{"formula": "Cs4PbU3S12", "sg": "Im-3m", "xc": "r2SCAN+rVV10", "Cs 5p orbital occupancy per atom": 6.0, "centre of gravity of the occupied Cs 5p states with respect to the top of the valence band [eV]": -7.34, "Pb 6s orbital occupancy per atom": 1.8, "centre of gravity of the occupied Pb 6s states with respect to the top of the valence band [eV]": -6.88, "Pb 6p orbital occupancy per atom": 1.6, "U 6d orbital occupancy per atom": 3.0}